{"compound": "orthorhombic La2ZrS5", "space_group": "Pnma, #62", "system": "(001)-oriented surface", "method": "r²SCAN", "surface ionization potential [eV]": 6.17}
{"compound": "orthorhombic La2NiSb", "space_group": "Pnma, #62", "system": "(001)-oriented surface, terminated by La over Sb", "method": "r²SCAN+rVV10", "tensile surface stress τ averaged over in-plane directions [N/m]": 0.4}